Compound  Space group  Functional  Unit cell volume [Å³]  Number of formula units Z  Volume per atom [Å³]
CuAuHg  F-43m  r²SCAN+rVV10  222.0  4  18.50